DFT results

[r2SCAN meta-GGA] PtZn2Al6 [Immm]: g(EF) = 0.26 per eV per atom
[G0W0 from r2SCAN, plus r2SCAN's shift by spin-orbit coupling] CsCl-type CsBr [Pm-3m], on the r2SCAN+rVV10 structure: computed band gap = 7.21 eV [measured: band gap = 7.18 eV]
[r2SCAN+rVV10] BiInTe₂ [R3̄m]: ratio of bulk to shear moduli (K/G) = 1.49, longitudinal elastic wave velocity (vl) = 3.10 km s⁻¹, transverse sound velocity = 1.85 km s⁻¹, average elastic wave velocity vm = 2.04 km s⁻¹, θD = 190 K, minimum lattice contribution to the thermal conductivity = 0.37 W/mK
[r2SCAN meta-GGA] Nb₂V₃Ge [P6₃/mmc] (remark: metallic, and in good metals electrons carry most of the heat): ratio of bulk to shear moduli (K/G) = 2.75, longitudinal elastic wave velocity (vl) = 6.12 km s⁻¹, transverse sound velocity = 3.03 km s⁻¹, average elastic wave velocity vm = 3.40 km s⁻¹, θD = 410 K, minimum lattice contribution to the thermal conductivity = 1.1 W/mK
[r2SCAN meta-GGA] BaRhGa4 [Pmma]: ρλ figure of merit along the worst transport axis = 25.7 ×10⁻¹⁶ Ω m²
[r2SCAN meta-GGA] ErP₃O₉ [Cc]: atomic volume = 14.5 A^3/atom
[evGW@r2SCAN] HfZr₂TiO₈ [C222], -1.5% biaxial strain in the (010) plane: computed band gap = 6.14 eV
[a fit to the RPA's screening (on r2SCAN's bands)] Cu₂GaAlSe₂S₂ [C2]: screening parameter = 1.25 Å⁻¹
[r2SCAN meta-GGA] BaGeV2O8 [C2/m]: principal EFG component Vzz at the Ba site = -15.8 ×10²¹ V/m², electric field gradient asymmetry η at the barium nucleus = 0.10, magnitude of e²qQ/h at the Ba site = 90.1 MHz, highest nuclear quadrupole resonance frequency of barium = 45.1 MHz, principal EFG component Vzz at the Ge site = -0.59 ×10²¹ V/m², electric field gradient asymmetry η at the germanium nucleus = 0.07
[r2SCAN+rVV10] W₂CrSe₄Te₂ [P3m1] (remark: not the ground state; doubtful): length of lattice vector a = 3.346 Å, lattice constant c = 20.77 Å
[r2SCAN meta-GGA] NaBiCdO4 [Imma]: occupation n_6s per Bi atom = 1.0, occupied Bi 6s band center relative to the valence band maximum = -8.83 eV, occupation n_6p per Bi atom = 1.1, occupied Bi 6p band center relative to the valence band maximum = -3.83 eV, occupation n_4d per Cd atom = 9.9, occupied Cd 4d band center relative to the valence band maximum = -6.26 eV
[r2SCAN+D3] Li₂HfCl₆ [R3̄]: energy per unit area required to peel a layer from the bulk = 12.1 meV/Å^2
[r2SCAN meta-GGA] CaZrF6 [Cmme]: electron effective mass along the b axis = 5.6 mₑ, electron effective mass me* along the a direction = 9.1 mₑ
[r2SCAN + SOC] ZnSnAsP [R3m], mobile electrons (remark: The undoped crystal's own electrons and holes change the coefficient by 10 μV/K or more up to 10¹⁸ per cm³ at 600 K and up to 10¹⁹ at 900 K, and the second set's often at heavier doping and lower temperature too. Those values hang on the gap, and on giving electrons and holes the same relaxation time. r2SCAN usually makes a gap too narrow. HSE06 gives these bands a gap of 0.57 eV): thermopower at 300 K for a doping level of 1e+18 cm⁻³ = -172 μV K⁻¹, thermopower at 300 K for a doping level of 1e+19 cm⁻³ = -101 μV K⁻¹, thermopower at 300 K for a doping level of 1e+20 cm⁻³ = -82 μV K⁻¹
[r2SCAN+rVV10] EuIn2As2 [P63/mmc]: d(log moment)/d(log volume) = 0.01, K = 54.1 GPa
[r2SCAN meta-GGA] C15 ZrCo₂ [Fd3̄m]: mean atomic spin moment of cobalt including its induced spin density = 1.01 μ_B
[r2SCAN+rVV10] tetragonal Sr₂Nb₅O₉(001)/orthorhombic PbCl₂(100) stack (remark: this method failed a lab check: work of separation): work of interfacial separation = 1.07 J m⁻²
[SevenNet-0 (machine-learned potential)] TiFe₂Cd [P4/mmm] (remark: doubtful: it relaxed to a cell whose proportions differ from the given one's by over 8%): heat of formation = 0.03 eV atom⁻¹
[r2SCAN meta-GGA] double perovskite Ba2ScNbO6 [Fm-3m], (111) surface, ending in half a plane of Sc over BaO3, from the bulk band edges: surface ionization energy = 3.57 eV
[r2SCAN meta-GGA] Sc₂TeSeH₂ [P6̄m2]: ρ_calc = 5.411 g/cm3, ⟨dNN⟩ = 2.379 Å, length of lattice vector a = 3.696 Å, lattice constant c = 7.742 Å, average distance from the Sc site to its 3 nearest neighbors = 2.134 Å
[r2SCAN meta-GGA] Ba₅In₆ [P6̄m2]: plasma energy ħω_p = 1.99 eV, Fermi velocity vF (rms) = 3.14 ×10⁵ m/s, resistivity–mean free path product (ρλ) = 43.1 ×10⁻¹⁶ Ω m², ωp,min = 1.96 eV, maximum plasma energy ħω_p = 2.04 eV, best-axis ρλ = 42.2 ×10⁻¹⁶ Ω m²
[r2SCAN meta-GGA] Ca₄AgAl [P4/mmm]: g(EF) = 0.86 per eV per atom
[Boltzmann equation in r2SCAN+rVV10] Ga4SnSb2Te [I-42m]: ratio of coherence conductivity κc to total lattice thermal conductivity κL at 300 K (BTE with the r2SCAN functional) = 1.00 %, κL,max/κL,min at 300 K (r2SCAN, BTE) = 1.11, worst-direction phonon thermal conductivity kph at 300 K (Boltzmann transport, r2SCAN) = 13.39 W/mK, mean relative phonon linewidth at 300 K (BTE, r2SCAN) = 0.70 %, average lattice thermal conductivity at 300 K (r2SCAN+rVV10) = 14.39 W/mK
[r2SCAN meta-GGA] BaSbF₆ [C2/m]: heat of formation = -3.00 eV atom⁻¹